DFT results

Formula & Symmetry & System & Method & Remark & Result \\
\hline
SrPtZnAl2 & I4mm & - & HSEsol+SOC & - & calculated E_gap 0.00 eV \\
monoclinic Ce2 S6 Tl2 U1 & C2/m, No. 12 & - & r²SCAN+rVV10 shifted to the HSE06 gap & - & calculated absorption onset energy minus bandgap 0.00 eV; photon energy hν at the 10 per micron onset of direct absorption 2.53 eV; direct optical absorption coefficient α at λ = 589 nm 0.00 per μm; ideal solar cell efficiency for a 0.5 μm thick absorber with direct absorption only 7.1 % \\
MnPd6Sb & P4/mmm & - & GGA-PBEsol & - & ρ(300 K) 29.0 μΩ-cm \\
Ca2Cu9Zn3 & C222 & Cu and Zn on each other's sites, charge: 0 & r²SCAN & - & formation energy of a close antisite pair -0.03 eV \\
triclinic Mo2 O23 P4 Si4 & P1̄, No. 2 & at 300 K & r²SCAN+U & - & frequency at which the normalised accumulated lattice thermal conductivity reaches 50% 97 cm-1 \\
rhombohedral Mo2 S2 Se4 Ta1 & R3m, No. 160 & - & r²SCAN+rVV10 & - & saturation magnetization 0.037 T; degree of spin polarisation at the Fermi energy -46 % \\
Te-Se-Ge-Sb glass (30 at.% Se, 20 at.% Ge and 10 at.% Sb, balance Te) & - & - & r²SCAN with HSE06's shift & a learned potential made the glass & refractive index at 1550 nm 3.499 \\
La2MnPt3As4 & P-4m2 & spins ferromagnetic & WC & doubtful: it includes the strain energy of another functional's geometry & E_f -0.84 eV/atom \\